Computed values

- MoY3O6 [R-3]: r2SCAN+U mean Bader basin volume (Y) 12.9 Å³, mean Bader basin volume (Mo) 13.0 Å³, mean Bader basin volume (O) 15.1 Å³
- C13H13BrO3 [Cc]: r2SCAN+rVV10 mean Bader basin volume (C) 8.9 Å³, mean Bader basin volume (H) 6.3 Å³, mean Bader basin volume (O) 15.3 Å³, mean Bader basin volume (Br) 34.7 Å³
- TaCdLaBaO6 [Cm]: DFT-r2SCAN mean Bader basin volume (Ba) 22.0 Å³, mean Bader basin volume (La) 19.2 Å³, mean Bader basin volume (Cd) 13.7 Å³, mean Bader basin volume (Ta) 8.9 Å³, mean Bader basin volume (O) 13.4 Å³
- GaV4GeN2 [P-6m2]: DFT-r2SCAN mean Bader basin volume (V) 9.4 Å³, mean Bader basin volume (Ga) 18.5 Å³, mean Bader basin volume (Ge) 18.6 Å³, mean Bader basin volume (N) 9.9 Å³
- Rh12SrSi6 [R-3m]: DFT-r2SCAN mean Bader basin volume (Sr) 19.3 Å³, mean Bader basin volume (Rh) 17.6 Å³, mean Bader basin volume (Si) 9.7 Å³
- Pt3Rh [Pm-3m]: DFT-r2SCAN mean Bader basin volume (Rh) 13.4 Å³, mean Bader basin volume (Pt) 15.5 Å³
- BiTlP2S7 [P2_1/c]: DFT-r2SCAN mean Bader basin volume (Tl) 32.2 Å³, mean Bader basin volume (Bi) 21.4 Å³, mean Bader basin volume (P) 10.3 Å³, mean Bader basin volume (S) 28.8 Å³
- Al4GaZn3Ba2 [P-4m2]: DFT-r2SCAN mean Bader basin volume (Ba) 26.2 Å³, mean Bader basin volume (Zn) 24.0 Å³, mean Bader basin volume (Ga) 26.1 Å³, mean Bader basin volume (Al) 18.5 Å³
- FrCmSe2 [R-3m]: r2SCAN+rVV10 mean Bader basin volume (Fr) 41.1 Å³, mean Bader basin volume (Cm) 21.0 Å³, mean Bader basin volume (Se) 37.2 Å³
- Ga2In2IrSr [Pmma]: DFT-r2SCAN mean Bader basin volume (Sr) 19.4 Å³, mean Bader basin volume (Ir) 24.3 Å³, mean Bader basin volume (In) 25.6 Å³, mean Bader basin volume (Ga) 17.6 Å³
- Cu3Ca2Ge [P6_3/mmc]: DFT-r2SCAN mean Bader basin volume (Ca) 13.5 Å³, mean Bader basin volume (Cu) 18.2 Å³, mean Bader basin volume (Ge) 23.0 Å³
- PtPd2Co2 [Immm]: DFT-r2SCAN mean Bader basin volume (Co) 10.5 Å³, mean Bader basin volume (Pd) 15.1 Å³, mean Bader basin volume (Pt) 17.1 Å³